Computed values

Calculations on CeAmZr₂O₇ (space group Imma, #74) with r2SCAN+U yield an average volume per atom of 13.9 Å³ per atom.
Calculations on Al₂PSb (space group C2/m, #12) with HSE12s yield an average volume per atom of 19.3 Å³ per atom.
With r2SCAN+rVV10, we obtain for LaPdP (space group I4₁md, #109) an average volume per atom of 21.0 Å³ per atom.
Calculations on Mg₃Hg₂SeTe₄ (space group R3m, #160) (biaxially strained by -2% in the (0001) plane) with MACE-MPA-0+D3(BJ) (machine-learned potential) yield an average volume per atom of 31.9 Å³ per atom.
With r²SCAN, we obtain for TlMnVSe₃ (space group Cmcm, #63) an average volume per atom of 23.5 Å³ per atom.
Calculations on MnAlSi (space group I4mm) with HISS yield an average volume per atom of 11.5 Å³ per atom.
Calculations on EuNp(PO4)2 (space group P-1) with r²SCAN yield an average volume per atom of 12.2 Å³ per atom.
Calculations on Ga₁₂Al₆Sn (space group R3̄m, #166) with r²SCAN yield an average volume per atom of 18.6 Å³ per atom.